{"compound": "ScPtAlSi", "space_group": "Cmc21", "method": "r²SCAN", "quadrupole coupling size (Al) [MHz]": 5.29, "highest NQR line (Al) [MHz]": 1.57, "field gradient Vzz (Si) [×10²¹ V/m²]": 0.90}
{"compound": "As₂SbSc₆Te₃", "space_group": "C2/m", "method": "r²SCAN", "quadrupole coupling size (As) [MHz]": 7.94, "highest NQR line (As) [MHz]": 3.98}